## α-dysprosium(III) sulfide
optB88-vdW results
cell volume V: 429.4 Å³
number of formula units Z: 4
volume per atom: 21.47 Å³

## thallium copper bromide (Tl3CuBr9) (space group Cc)
r²SCAN+U+rVV10 results
cell volume V: 1698 Å³
number of atoms in the cell: 52